Calculated properties

| Compound | Space group | System | Functional | Remark | Result |
|---|---|---|---|---|---|
| KGa2Cl7 | Pna21 | - | r²SCAN+rVV10 | - | lattice vibrational free energy at 50 K 30 meV per atom; lattice vibrational free energy at 100 K 24 meV per atom; lattice vibrational free energy at 200 K -1 meV per atom; lattice vibrational free energy at 298 K -36 meV per atom; lattice vibrational free energy at 600 K -185 meV per atom; lattice vibrational free energy at 1000 K -442 meV per atom |
| Ni3La2Si2 | C2/m, No. 12 | - | DFT-r2SCAN | - | density of states at the Fermi level 0.65 per eV per atom |
| Ba8SbP4 | C2/m, No. 12 | - | r²SCAN+rVV10 | - | 5p orbital population per Ba atom (occupied states) 6.0; occupied Ba 5p band center relative to the Fermi level -13.79 eV; 5s orbital population per Sb atom (occupied states) 1.8; occupied Sb 5s band center relative to the Fermi level -8.07 eV; 5p orbital population per Sb atom (occupied states) 4.9; occupied Sb 5p band center relative to the Fermi level -1.21 eV |
| Ga4IrRh2La | R-3m, No. 166 | - | DFT-r2SCAN | - | density of states at the Fermi level with spin-orbit coupling 0.29 per eV per atom |
| FeIr deposited on a-Al2O3 | - | - | r²SCAN with HSE06 band edges | a learned potential made the glass; doubtful | barrier height Φ_Bp 3.57 eV |
| Sc6Ca2O | Fm-3m, No. 225 | - | DFT-PBEsol | - | cell volume per atom 23 Å^3/atom |
| Pd5Se | C2/m, No. 12 | - | DFT-r2SCAN | - | width of the energy window where the principal components of Re ε differ in sign 0.00 eV; CIELAB chroma 4; CIELAB lightness 81; a* 1; b* value 4; minimum ħω_p over polarizations 3.59 eV |
| Tl2RuO4 | Pnma | - | DFT-r2SCAN | - | mass per unit volume 7.08 g cm⁻³; E_compound − E_competing phases 86 meV per atom; crystal binding energy relative to isolated atoms 4.01 eV atom⁻¹ |
| BeCdSe2 | Cm, No. 8 | at the lattice parameters of MgBeSe2 | HSE12s | - | calculated min. direct gap 2.756 eV |
| chromium tetraphosphide (CrP4) | C2/c, No. 15 | - | DFT-HSE06 | doubtful | calculated E_g 0.6 eV |
| orthorhombic perovskite lanthanum indate | - | CB electrons | HSE06+SOC | - | (S²σ/τ)_max at room temperature 2.7 ×10¹⁰ W/(m K² s); (S²σ/τ)_max at T = 600 K 7.6 ×10¹⁰ W/(m K² s); (S²σ/τ)_max at T = 900 K 14 ×10¹⁰ W/(m K² s) |
| AlCoMoW | F-43m, No. 216 | - | RPA@r²SCAN | - | formation energy from the elements 0.0 eV atom⁻¹ |
| PtMnZr | P4/nmm, No. 129 | - | AM05 | not the ground state | formation energy from the elements -0.3 eV atom⁻¹ |
| SnCaGe | P3m1, No. 156 | - | DFT-HSE06 | - | calculated band gap in the presence of spin-orbit coupling 0.00 eV |
| CsCl-type neptunium arsenide | - | - | DFT-r2SCAN | - | reflectance at a wavelength of 450 nm 40 %; reflectance at a wavelength of 550 nm 47 %; reflectance at a wavelength of 633 nm 43 %; reflectance at a wavelength of 650 nm 42 % |
| PtSrGeO5 | C2/c, No. 15 | - | DFT-r2SCAN | - | distance to the convex hull 34 meV per atom; crystal binding energy relative to isolated atoms 4.97 eV atom⁻¹; mass per unit volume 7.02 g cm⁻³; formation energy with SOC -1.790 eV atom⁻¹ |
| VSe5 | Cmcm, No. 63 | freestanding sheet, layer count 2 | rVV10 | - | cleavage energy E_cl 0.4 J m-2 |
| CmHP4O12 | P-1, No. 2 | - | DFT-r2SCAN | - | average Bader volume of Cm 17.4 Å3; avg. Bader vol. (H) 1.4 Å3; avg. Bader vol. (P) 2.8 Å3; avg. Bader vol. (O) 16.5 Å3 |
| Cs2GeS3 | C2/m | - | r²SCAN+rVV10 | - | 5p orbital population per Cs atom (occupied states) 6.0; occupied Cs 5p band center relative to the valence band maximum -7.40 eV; 4s orbital population per Ge atom (occupied states) 1.2; occupied Ge 4s band center relative to the valence band maximum -9.47 eV; 4p orbital population per Ge atom (occupied states) 2.2; 3p orbital population per S atom (occupied states) 4.9 |
| Mn2TiGe | Fm-3m | - | DFT-r2SCAN | - | imaginary part of the interband dielectric function at 0.5 eV 17; imaginary part of the interband dielectric function at 0.75 eV 33; imaginary part of the interband dielectric function at 1 eV 37; imaginary part of the interband dielectric function at 1.25 eV 21; imaginary part of the interband dielectric function at 1.5 eV 19; imaginary part of the interband dielectric function at 2 eV 19 |
| MnBiLi3O6 | C2, No. 5 | - | r²SCAN+U | - | distance to the convex hull 66 meV per atom; mass per unit volume 5.35 g cm⁻³; formation energy with SOC -1.742 eV atom⁻¹ |
| calcium cyanate (CaC2O2N2) | R3c, No. 161 | 300 K | DFT-r2SCAN | - | a-axis lattice thermal conductivity 0.91 W/(m·K); lattice thermal conductivity κ_l in the b direction 0.91 W/(m·K); κ_ph ∥ c 0.80 W/(m·K) |
| fcc Al (111) on orthorhombic Ba2ZnSb2 (010) | - | - | r²SCAN+rVV10 | - | d_min (film–substrate) 2.81 Å; interface dipole Δ 1.53 eV |
| (101)-oriented In4CuAg3Te8 surface | P-4, No. 81 | top layer 2 Te, then 2 In, from the bulk band edges | DFT-HSE06 | - | surface ionisation energy 5.4 eV |
| Ca3Ir2Ge3 | Cmcm | - | DFT-r2SCAN | - | product of resistivity and electron mean free path along the least favourable axis 66.2 ×10⁻¹⁶ Ω m² |
| GaGeSe3 | P-31m | - | r²SCAN+rVV10 shifted to the HSE06 gap | - | n_o(589 nm) 3.89; c-axis refractive index at 589 nm 3.12 |
| SnNiSb | Pmn21, No. 31 | - | DFT (LDA) | - | near-Fermi-level density of states (DOS, window half-width ≈ 0.2 eV) 0.344 states/eV per atom |
| C2H14B2N2 | P21/c, No. 14 | - | r²SCAN+rVV10 | - | hole band mass in a direction inclined at 5° to [100] 4.1 mₑ; b-axis hole mass m_h,b 12 mₑ; hole effective mass at 5° from the normal to the ab plane 18 mₑ |
| Co2Ce2Si5Ge | Amm2, No. 38 | - | DFT-r2SCAN | - | cell volume per atom 16 Å^3/atom |
| Ag3AuBa3 | - | (100) slab, ~11 Å thick, indexed on the ordered crystal's axes | DFT-HSE06 | - | calculated E_g 0.0 eV |
| Na3SiH7 | C2/m | - | r²SCAN shifted to the HSE06 gap | - | direct absorption onset at α = 1 μm⁻¹ 4.35 eV; calculated energy difference ΔE (absorption onset minus band gap) 0.86 eV; direct absorption onset at α = 10 μm⁻¹ 4.85 eV; direct absorption coefficient at 589 nm 0.00 per μm; ideal solar conversion efficiency of a 0.5 micron thick PV cell without phonon-assisted absorption 0.0 % |
| CoRhMnGe | F-43m, No. 216 | [111] axis strained uniaxially by -2% | v2-sregTM | - | near-Fermi-level density of states (DOS, window half-width ≈ 0.2 eV) 0.253 states/eV per atom; Fermi-surface average of v_F 6.432 10⁵ m/s; spin polarisation of the electronic states near the Fermi level 95.72 %; maximum spin magnetic moment on a single atom 3.342 μ_B |